Computed values

low cristobalite (silica) | PET-OMat-S (machine-learned potential) | conventional cell volume: 183.3 Å³ | number of atoms in the cell: 12
ScRuGe in #189 | r²SCAN+rVV10 | conventional cell volume (9 atoms): 143.6 Å³
SnPb3SeTe3 in #160 | DFT-PBEsol | conventional cell volume (hexagonal axes, Z = 3): 756.7 Å³
GeSi3C3Sn in #156 | DFT-PBE | conventional cell volume (8 atoms): 114.3 Å³